{"compound": "tetragonal Ti-Ru-Os-Al compound TiRu3Os2Al4", "space_group": "P4/mmm", "method": "r2SCAN", "volume of the conventional unit cell (10 atoms) [Å³]": 136.0}
{"compound": "tetragonal Cs-Pd-Sn compound CsPdSn", "space_group": "I-42m", "method": "r2SCAN", "unit cell volume (24 atoms) [Å³]": 826.3}
{"compound": "LaScAgAl", "space_group": "F-43m", "method": "r2SCAN", "cell volume V [Å³]": 387.8, "number of formula units Z": 4}
{"compound": "TiNiAl4", "space_group": "F222", "method": "r2SCAN", "cell volume V [Å³]": 354.9, "number of atoms in the cell": 24}
{"compound": "hexagonal Mg-Ni-Al compound MgNi2Al", "space_group": "P63/mmc", "method": "r2SCAN", "unit cell volume (Z = 2) [Å³]": 110.3}
{"compound": "HfMn6Sn6", "space_group": "P6/mmm", "method": "CHGNet 0.3.0 (machine-learned potential)", "volume of the unit cell (13 atoms) [Å³]": 226.0}
{"compound": "rhombohedral Al4C3", "space_group": "R-3m", "method": "SevenNet-0+D3(BJ) (machine-learned potential)", "unit cell volume (hexagonal axes) [Å³]": 239.1, "number of atoms in the cell": 21}
{"compound": "Na6S2Se", "space_group": "I4/mmm", "method": "PBEsol+U", "cell volume [Å³]": 429.7, "number of formula units Z": 2}
{"compound": "RuPt2", "space_group": "I4/mmm", "method": "PET-OMAD-S (machine-learned potential)", "unit cell volume (6 atoms) [Å³]": 88.32}
{"compound": "ScGa2N3", "space_group": "Immm", "method": "TM", "volume of the unit cell (Z = 2) [Å³]": 122.7}
{"compound": "tetragonal tantalum tungsten carbide TaWC", "space_group": "P4/mmm", "method": "PBE", "unit cell volume (9 atoms) [Å³]": 116.7}
{"compound": "EuPbS2", "space_group": "R-3m", "method": "PBEsol", "cell volume (hexagonal axes, 12 atoms) [Å³]": 300.9}
{"compound": "V2W2S7Te", "space_group": "P3m1", "method": "r²SCAN+D3(BJ)", "unit cell volume [Å³]": 222.2, "number of formula units Z": 1}
{"compound": "Li2Nd3In4", "space_group": "C2/m", "method": "r2SCAN", "volume of the unit cell [Å³]": 467.1, "number of atoms in the cell": 18, "volume per atom [Å³]": 25.95}
{"compound": "monoclinic Mg2La2Ag3AuAl2", "space_group": "C2", "method": "SevenNet-0 (machine-learned potential)", "cell volume (Z = 2) [Å³]": 453.1}
{"compound": "tetragonal gold antimonide AuSb", "space_group": "I4/mmm", "method": "vdW-DF3-opt2", "unit cell volume [Å³]": 187.4, "number of atoms in the cell": 8}
{"compound": "orthorhombic Au-Cu-Sn compound AuCuSn8", "space_group": "C222", "method": "optB88-vdW", "cell volume V (Z = 2) [Å³]": 543.0, "volume per atom [Å³]": 27.15}
{"compound": "orthorhombic iron cobalt boride Fe3CoB2", "space_group": "Fmm2", "method": "PET-OMat-S (machine-learned potential)", "volume of the conventional unit cell (24 atoms) [Å³]": 214.8, "volume per atom [Å³]": 8.950}
{"compound": "monoclinic strontium titanium tin oxide Sr4TiSnO8", "space_group": "C2/m", "method": "PBEsol", "unit cell volume (28 atoms) [Å³]": 393.2}
{"compound": "monoclinic K2S2O7", "space_group": "C2/c", "method": "r²SCAN+rVV10", "volume of the conventional unit cell (Z = 4) [Å³]": 631.8}
{"compound": "ScNi4Zn", "space_group": "F-43m", "method": "SevenNet-0 (machine-learned potential)", "cell volume [Å³]": 310.4, "number of atoms in the cell": 24}
{"compound": "Ni3As2S2", "space_group": "P-3m1", "method": "r2SCAN", "cell volume (7 atoms) [Å³]": 106.3}
{"compound": "orthorhombic cesium gadolinium beryllium sulfide CsGdBeS3", "space_group": "Cmcm", "method": "r²SCAN+rVV10", "unit cell volume (Z = 4) [Å³]": 627.1}
{"compound": "monoclinic yttrium scandium selenide YSc2Se4", "space_group": "P2/m", "method": "r2SCAN", "unit cell volume (7 atoms) [Å³]": 170.9}